- Sr1 Te8 Zr4 in C2/m: r2SCAN+rVV10 states at Fermi level with spin-orbit coupling 0.43 per eV per atom
- Ag1 Cd1 Na1 S2 in P3m1: PET-OMat-S (machine-learned potential) (remark: without LO-TO splitting) highest zone-center phonon 224 cm-1
- GaAl3O6 in R-3, Cl on O's site, site 18f at 0.0 0.31 0.13, in the growth that favours it most: r2SCAN with HSE06 band edges formation energy with Fermi level in mid gap 3.55 eV
- Mo1 Ni1 Pt2 in Pmmm: DFT (r2SCAN) quadrupole coupling size (Ni) 17.0 MHz, highest NQR line (Ni) 8.86 MHz